DFT (r2SCAN) predicts that Li4Ca7LaNi4N8 (P-4) has a net magnetic moment per f.u. of 3.00 μ_B.
DFT (r2SCAN) predicts that NbN (R-3m) has a net magnetic moment per f.u. of 0.00 μ_B.
DFT (r2SCAN) predicts that Cs2Nb3Sn5Br (R-3m) has a net magnetic moment per f.u. of 0.00 μ_B.
r2SCAN+rVV10 gives ThTaN3 (R-3c) a net magnetic moment per f.u. of 0.00 μ_B.
DFT (PBEsol) gives LaSnBi (Cmcm) a net magnetic moment per f.u. of 0.00 μ_B.
HISS predicts that Y2Mn3OsSi4 (P-4m2) (remark: another spin order may be lower) has a net magnetic moment per f.u. of 11.62 μ_B.
DFT (r2SCAN) gives RuIrCu2Zn4 (P4/mmm) a net magnetic moment per f.u. of 0.00 μ_B.
hybrid DFT (HSE06) gives BaAlGeH (P3m1) a net magnetic moment per f.u. of 0.00 μ_B.
r2SCAN+rVV10 gives BaSrPdGa (R3m) a net magnetic moment per f.u. of 0.18 μ_B.
DFT-LDA predicts that Ti2TaNbO8 (Pnc2) has a net magnetic moment per f.u. of 0.02 μ_B.
DFT (r2SCAN) gives FePtSb4 (P2/m) a net magnetic moment per f.u. of 0.00 μ_B.
DFT (r2SCAN) gives Hf2ZrTa2Fe2Os5Ir3Al5 (C2) a net magnetic moment per f.u. of 0.00 μ_B.